PET-OMat-S (machine-learned potential) predicts that AuCo₂BiO₄ (C2/m) has a unit cell volume (Z = 2) of 197.1 Å³. PBEsol predicts that KAlGe (P-6m2) has a unit cell volume (3 atoms) of 85.27 Å³ and a volume per atom of 28.42 Å³. SCAN predicts that CoAuCu₂Sn₄ (P3m1) has a unit cell volume of 148.2 Å³ and a number of atoms in the cell of 8. r2SCAN gives Sr₂Ag₆In (P-3m1) a unit cell volume (Z = 1) of 208.5 Å³. PBEsol predicts that Zn₂CdGe₃As₆ (C2) has a unit cell volume of 558.0 Å³, a number of atoms in the cell of 24 and a volume per atom of 23.25 Å³. PBE gives diamond cubic tin a unit cell volume (8 atoms) of 294.9 Å³ and a volume per atom of 36.86 Å³. r2SCAN predicts that TbNbC₂ (R-3m) has a unit cell volume (hexagonal axes) of 160.3 Å³ and a number of formula units Z of 3. HSE06 predicts that LiBi₂SbO₆ (C2/c) has a unit cell volume of 529.2 Å³ and a number of formula units Z of 4. PBEsol gives ZrTa₂AlC₂ (P6₃mc) a unit cell volume (Z = 2) of 166.3 Å³. optB86b-vdW gives TaVN₂ (P-6m2) a unit cell volume (Z = 1) of 38.59 Å³ and a volume per atom of 9.648 Å³. PET-OMAD-S+D3(BJ) (machine-learned potential) gives rock-salt MgS (Fm-3m) a unit cell volume (Z = 4) of 133.6 Å³ and a volume per atom of 16.70 Å³. r2SCAN gives scheelite YLF a unit cell volume (24 atoms) of 285.4 Å³. rVV10 gives Ba4Au3Ge20 (Pm-3n) a unit cell volume (54 atoms) of 1353 Å³. PBEsol predicts that RuPdNi₂Ge₂ (P4mm) has a unit cell volume of 77.87 Å³, a number of atoms in the cell of 6 and a volume per atom of 12.98 Å³. rVV10 predicts that MgRuPd₂ (P4/mmm) has a unit cell volume (Z = 1) of 62.32 Å³. PBE predicts that SnGeSi₄ (P3m1) has a unit cell volume (Z = 1) of 139.7 Å³. PBE gives Mo₂Ru₂CAs₃ (P3m1) a unit cell volume (8 atoms) of 114.2 Å³. r²SCANh gives Ra₂SnO₄ (I4/mmm) a unit cell volume of 242.1 Å³, a number of atoms in the cell of 14 and a volume per atom of 17.29 Å³. GFN1-xTB (tight binding) predicts that Ge₄Si (C2/m) has a unit cell volume of 476.8 Å³, a number of atoms in the cell of 20 and a volume per atom of 23.84 Å³. HSE06 gives TiPdCuAu (I-4m2) a unit cell volume of 119.7 Å³ and a number of formula units Z of 2. r²SCAN+rVV10 gives HgSiSe₃ (C222₁) a unit cell volume of 537.0 Å³, a number of formula units Z of 4 and a volume per atom of 26.85 Å³. r2SCAN predicts that Y₃In (Pm-3m) has a unit cell volume (Z = 1) of 116.0 Å³ and a volume per atom of 28.99 Å³. PET-OMat-S (machine-learned potential) predicts that Ta₃Mn₃Al₂ (R3m) has a unit cell volume (hexagonal axes, 24 atoms) of 351.1 Å³ and a volume per atom of 14.63 Å³. PET-OMAD-S+D3(BJ) (machine-learned potential) predicts that YAlIn₂N₄ (R-3m) has a unit cell volume (hexagonal axes) of 279.7 Å³ and a number of atoms in the cell of 24. r2SCAN gives MgZnLa₂Sn₂ (Immm) a unit cell volume of 331.9 Å³ and a number of formula units Z of 2. r2SCAN gives tetragonal tungsten trioxide (P4/ncc) a unit cell volume (Z = 4) of 216.6 Å³. PET-OMat-S (machine-learned potential) gives CdSb2O6 (P-31m) a unit cell volume (Z = 1) of 121.1 Å³. r2SCAN predicts that TiPtNiZn (I-4m2) has a unit cell volume (Z = 2) of 108.1 Å³. SCAN predicts that Mg₄TiSiO₈ (F-43m) has a unit cell volume (56 atoms) of 553.1 Å³. r2SCAN predicts that Fe4Rh5 (I4/mmm) has a unit cell volume of 240.5 Å³ and a number of formula units Z of 2. PBEsol predicts that RuCo₂NiSi₈ (C2/m) has a unit cell volume of 315.5 Å³, a number of formula units Z of 2 and a volume per atom of 13.15 Å³. r2SCAN predicts that Ba₂IrPtAl₄ (Amm2) has a unit cell volume of 388.5 Å³, a number of formula units Z of 2 and a volume per atom of 24.28 Å³.